First-principles data

When K2Ca2Si2O7 [P-31m] is calculated with r2SCAN + spin-orbit coupling, the valence spin splitting is 0.00 meV, the valence spin splitting coefficient α is 0.00 eV Å, the conduction spin splitting is 0.00 meV and the conduction spin splitting coefficient α is 0.00 eV Å.
We ran r2SCAN + spin-orbit coupling on monoclinic (CO2)(Cl2) [C2/m] and found that its valence spin splitting is 0.00 meV, its valence spin splitting coefficient α is 0.00 eV Å, its conduction spin splitting is 0.00 meV and its conduction spin splitting coefficient α is 0.00 eV Å.
We ran r2SCAN + spin-orbit coupling on triclinic C8H8N18O8 [P-1] and found that its valence spin splitting is 0.00 meV, its valence spin splitting coefficient α is 0.00 eV Å, its conduction spin splitting is 0.00 meV and its conduction spin splitting coefficient α is 0.00 eV Å.
When monoclinic C14H13NOS [P21] is calculated with r2SCAN + spin-orbit coupling, the valence spin splitting is 2 meV and the conduction spin splitting is 0.00 meV.
We ran r2SCAN + spin-orbit coupling on monoclinic Cs2KTl3Cl6 [C2/m] and found that its valence spin splitting is 0.00 meV, its valence spin splitting coefficient α is 0.00 eV Å, its conduction spin splitting is 0.00 meV and its conduction spin splitting coefficient α is 0.00 eV Å.
When trigonal LiBaLaBr6 [P-31c] is calculated with r2SCAN + spin-orbit coupling, the valence spin splitting is 0.00 meV, the valence spin splitting coefficient α is 0.00 eV Å, the conduction spin splitting is 0.00 meV and the conduction spin splitting coefficient α is 0.00 eV Å.
When monoclinic NaAcI4 [C2/m] is calculated with r2SCAN + spin-orbit coupling, the valence spin splitting is 0.00 meV, the valence spin splitting coefficient α is 0.00 eV Å, the conduction spin splitting is 0.00 meV and the conduction spin splitting coefficient α is 0.00 eV Å.
We ran r2SCAN + spin-orbit coupling on orthorhombic Li4Ca2ThAs4 [Immm] and found that its valence spin splitting is 0.00 meV, its valence spin splitting coefficient α is 0.00 eV Å, its conduction spin splitting is 0.00 meV and its conduction spin splitting coefficient α is 0.00 eV Å.
When trigonal TlCdTeCl [P3m1] is calculated with r2SCAN + spin-orbit coupling, the valence spin splitting is 17 meV, the conduction spin splitting is 22 meV and the conduction spin splitting coefficient α is 0.69 eV Å.
When orthorhombic CsK2BSe3 [Pmmn] is calculated with r2SCAN + spin-orbit coupling, the valence spin splitting is 0.00 meV, the valence spin splitting coefficient α is 0.00 eV Å, the conduction spin splitting is 0.00 meV and the conduction spin splitting coefficient α is 0.00 eV Å.
When triclinic C13H9IN2O2 [P-1] is calculated with r2SCAN + spin-orbit coupling, the valence spin splitting is 0.00 meV, the valence spin splitting coefficient α is 0.00 eV Å, the conduction spin splitting is 0.00 meV and the conduction spin splitting coefficient α is 0.00 eV Å.
We ran r2SCAN + spin-orbit coupling on monoclinic C6H14ClNO [P21] and found that its valence spin splitting is 0.00 meV and its conduction spin splitting is 0.00 meV.
When monoclinic Zn2As2O7 [C2/c] is calculated with r2SCAN + spin-orbit coupling, the valence spin splitting is 0.00 meV, the valence spin splitting coefficient α is 0.00 eV Å, the conduction spin splitting is 0.00 meV and the conduction spin splitting coefficient α is 0.00 eV Å.
When CaCu4S3 [Cmcm] is calculated with r2SCAN + spin-orbit coupling, the valence spin splitting is 0.00 meV, the valence spin splitting coefficient α is 0.00 eV Å, the conduction spin splitting is 0.00 meV and the conduction spin splitting coefficient α is 0.00 eV Å.
When rhombohedral LaAg3F12 [R-3c] is calculated with r2SCAN + spin-orbit coupling, the valence spin splitting is 0.00 meV, the valence spin splitting coefficient α is 0.00 eV Å, the conduction spin splitting is 0.00 meV and the conduction spin splitting coefficient α is 0.00 eV Å.
When AgNbO(SeO3)2 [Cmcm] is calculated with r2SCAN + spin-orbit coupling, the valence spin splitting is 0.00 meV, the valence spin splitting coefficient α is 0.00 eV Å, the conduction spin splitting is 0.00 meV and the conduction spin splitting coefficient α is 0.00 eV Å.
When orthorhombic Rb2ZnTiS4 [Fddd] is calculated with r2SCAN + spin-orbit coupling, the valence spin splitting is 0.00 meV, the valence spin splitting coefficient α is 0.00 eV Å, the conduction spin splitting is 0.00 meV and the conduction spin splitting coefficient α is 0.00 eV Å.
We ran r2SCAN + spin-orbit coupling on rhombohedral CaMgP2Se6 [R3] and found that its valence spin splitting is 36 meV and its conduction spin splitting is 20 meV.
When CaBi2S2F4 [I4/mmm] is calculated with r2SCAN + spin-orbit coupling, the valence spin splitting is 0.00 meV, the valence spin splitting coefficient α is 0.00 eV Å, the conduction spin splitting is 0.00 meV and the conduction spin splitting coefficient α is 0.00 eV Å.
We ran r2SCAN + spin-orbit coupling on orthorhombic NaCuSc2Se4 [Cmcm] and found that its valence spin splitting is 0.00 meV, its valence spin splitting coefficient α is 0.00 eV Å, its conduction spin splitting is 0.00 meV and its conduction spin splitting coefficient α is 0.00 eV Å.
When triclinic C19H16O3 [P-1] is calculated with r2SCAN + spin-orbit coupling, the valence spin splitting is 0.00 meV, the valence spin splitting coefficient α is 0.00 eV Å, the conduction spin splitting is 0.00 meV and the conduction spin splitting coefficient α is 0.00 eV Å.
When monoclinic ordered Rb0.2Na0.8Br [C2/m] is calculated with r2SCAN + spin-orbit coupling, the valence spin splitting is 0.00 meV, the valence spin splitting coefficient α is 0.00 eV Å, the conduction spin splitting is 0.00 meV and the conduction spin splitting coefficient α is 0.00 eV Å.
When rhombohedral Ra2SbI [R-3m] is calculated with r2SCAN + spin-orbit coupling, the valence spin splitting is 0.00 meV, the valence spin splitting coefficient α is 0.00 eV Å, the conduction spin splitting is 0.00 meV and the conduction spin splitting coefficient α is 0.00 eV Å.
We ran r2SCAN + spin-orbit coupling on triclinic C28H40B2N8Ni [P-1] and found that its valence spin splitting is 0.00 meV, its valence spin splitting coefficient α is 0.00 eV Å, its conduction spin splitting is 0.00 meV and its conduction spin splitting coefficient α is 0.00 eV Å.